DFT results

Task: estimate the r²SCAN result for Na2PbCl6 in P-3m1 (remark: doubtful: two programs disagree under PBEsol).
Answer: cell volume 278.9 Å³, number of atoms in the cell 9 and volume per atom 30.99 Å³